Calculations on tetragonal AgCoBa$_{2}$N (space group P4/mmm) with GGA-PBEsol yield a cell volume (5 atoms) of 113.9 Å³. Calculations on tetragonal SiO$_{2}$ (space group I4$_{1}$/amd) with rigid-ion Morse (force field) (remark: doubtful: it relaxed to a cell whose proportions differ from the given one's by over 8%) yield a cell volume of 107.6 Å³ and a number of formula units Z of 4. With GGA-PBEsol, we obtain for tetragonal Sc$_{4}$Sb$_{2}$PSe (space group P4/mmm) a unit-cell volume (8 atoms) of 174.1 Å³. Calculations on Sr5Bi2Te2S6 (space group P-3m1) with r²SCAN yield a unit-cell volume (15 atoms) of 443.7 Å³ and a volume per atom of 29.58 Å³. With SevenNet-l3i5 (machine-learned potential), we obtain for tetragonal RuHfSr$_{2}$O$_{6}$ (space group I4/m) a unit cell volume of 264.4 Å³, a number of atoms in the cell of 20 and a volume per atom of 13.22 Å³. Calculations on orthorhombic Rh$_{5}$Ti$_{3}$ (space group Pbam) with GGA-PBE yield a cell volume (16 atoms) of 234.2 Å³ and a volume per atom of 14.64 Å³. With r2SCAN+rVV10, we obtain for tetragonal Be$_{2}$TeSe (space group I-42d) a conventional cell volume (16 atoms) of 313.8 Å³. Calculations on monoclinic YSiBrF$_{4}$ (space group P2$_{1}$/m) with r²SCAN yield a conventional cell volume of 585.8 Å³ and a number of formula units Z of 4. Calculations on chalcopyrite GaCuTe$_{2}$ with r2SCAN+rVV10 yield a unit-cell volume (16 atoms) of 430.4 Å³. Calculations on L11 CuNi with GGA-PBE yield a unit cell volume (hexagonal axes, Z = 3) of 68.05 Å³. With r2SCAN+U, we obtain for monoclinic NiCaF$_{4}$ (space group C2/c) a cell volume V of 333.6 Å³, a number of atoms in the cell of 24 and a volume per atom of 13.90 Å³. Calculations on tetragonal AlInNa$_{2}$Se$_{4}$ (space group I-4) with r²SCAN yield a volume of the unit cell of 450.9 Å³, a number of formula units Z of 2 and a volume per atom of 28.18 Å³. With PET-MAD-S 1.6+D3(BJ) (machine-learned potential), we obtain for trigonal AlIn$_{2}$AsSb$_{2}$ (space group P3m1) a cell volume V of 182.4 Å³, a number of atoms in the cell of 6 and a volume per atom of 30.40 Å³. Calculations on tetragonal PdCsSb (space group P4/nmm) with GGA-PBE yield a volume of the conventional unit cell of 264.2 Å³, a number of atoms in the cell of 6 and a volume per atom of 44.03 Å³. With MACE-MPA-0 (machine-learned potential), we obtain for Ta2VN3 (space group P-62m) a unit cell volume (6 atoms) of 64.49 Å³. Calculations on orthorhombic GaCo$_{6}$Fe$_{5}$ (space group Immm) with r²SCAN yield a conventional cell volume of 275.5 Å³ and a number of atoms in the cell of 24.